Calculated properties

According to r²SCAN+rVV10, C$_{12}$H$_{22}$BN in No. 4 has a per-atom electron population of the occupied C(2p) states of 3.0, a C 2p-band center vs. VBM (occupied states) of -3.59 eV, a per-atom electron population of the occupied H(1s) states of 0.8, a H 1s-band center vs. VBM (occupied states) of -3.76 eV, a per-atom electron population of the occupied B(2p) states of 2.5 and a B 2p-band center vs. VBM (occupied states) of -0.77 eV. At the r²SCAN with spin–orbit coupling level, Cu$_2$ZnSnTeSe$_3$ in No. 8 (remark: The undoped crystal's own electrons and holes change the coefficient by 10 μV/K or more up to 10¹⁹ per cm³ at 300 K, up to 10²⁰ at 600 K and up to 10²⁰ at 900 K, and the second set's often at heavier doping and lower temperature too. Those values, of which some even have their sign reversed, hang on the overlap, and on giving electrons and holes the same relaxation time. r2SCAN can close a real gap. HSE06 gives these bands a gap of 0.48 eV) shows an intrinsic thermopower at 300 K with a scattering rate proportional to the density of states of -90 μV K⁻¹, an intrinsic thermopower at 600 K with a scattering rate proportional to the density of states of -86 μV K⁻¹ and an intrinsic thermopower at 900 K with a scattering rate proportional to the density of states of -74 μV K⁻¹. According to hybrid DFT (HSE06), La$_3$FeIn in No. 221 has a density of states within about 0.2 eV of the Fermi energy of 0.733 states/eV per atom. At the hybrid DFT (HSE06) level, PaOAt2 in R3m shows a computed lowest direct bandgap of 1.34 eV. At the r²SCAN+rVV10 level, the (20$\bar{1}$) surface of C$_{10}$H$_{14}$N$_2$O$_8$P$_2$Zn$_2$ in No. 14 (terminated by H (out of C$_2$H) over O (out of CH$_2$O$_2$), H (out of HNO), P (out of CP), HO (out of ZnCH$_3$O), ZnCH$_2$ (out of ZnCH$_3$O), C (out of CP), NO (out of HNO), CH$_2$O (out of CH$_2$O$_2$), C$_2$H, 2 C (out of C$_2$H) and CH$_2$O$_2$, from the bulk band edges) shows a surface electron affinity χ of 3.8 eV. According to DFT (r2SCAN), Na$_2$BeSiO$_4$ in No. 14 has a Fröhlich coupling constant α for electrons of 2.52, a stabilisation energy of the electron polaron of 183 meV, an electron polaron effective mass of 0.81 mₑ, a Fröhlich coupling constant α for holes of 8.40 and an average LO phonon energy of 70 meV. At the r²SCAN+rVV10 level, P63/mmc CaIn2P2(10-10) on P63/mmc SrIn2P2(10-10) shows a work of separation of 1.74 J/m², a shortest nearest-neighbor distance across the interface of 2.61 angstrom and an interfacial dipole of 0.200 eV. At the HSE06 with spin–orbit coupling level, electron carriers in GaAlN$_2$ in No. 26 shows an absolute Seebeck coefficient S(T = 300 K) at doping level N = 1e+18 cm⁻³ of -322 μV K⁻¹, an absolute Seebeck coefficient S(T = 300 K) at doping level N = 1e+19 cm⁻³ of -143 μV K⁻¹ and an absolute Seebeck coefficient S(T = 300 K) at doping level N = 1e+20 cm⁻³ of -38 μV K⁻¹. According to DFT (r2SCAN), CaYZn in No. 107 has a plasma energy of 2.99 eV, a √⟨v_F²⟩ of 3.44 ×10⁵ m/s, a product of electrical resistivity ρ and carrier mean free path λ of 19.7 ×10⁻¹⁶ Ω m², a lowest plasma frequency ω$_p$ of 2.99 eV, a Drude plasma energy (maximum over directions) of 3.00 eV and a resistivity–mean free path product along the best axis of 17.8 ×10⁻¹⁶ Ω m². At the DFT (r2SCAN) level, NbV2N in C2/m shows a computed energy gap of 0.0 eV. According to the study of a defect (r²SCAN, against HSE06's band edges, with one trapped carrier's self-interaction removed), a $\mathrm{Sb_{Te}}$ center in Ac$_3$AlTe$_6$ in No. 36 has an energy of formation of the defect with the Fermi energy at the gap centre, in the growth limit that favours it of 0.98 eV. According to r²SCAN+U, Ra$_2$Cu$_2$AmNbO$_8$ in No. 123 has a density of states at the Fermi level with spin-orbit coupling of 0.20 per eV per atom.